Calculated properties

compound	space group	system	method	isomer shift against NpAl2 (Np) [mm/s]
Cs3U2NpSe6	C2/m	237Np nuclear gamma resonance (NGR) spectrum	r²SCAN+rVV10	25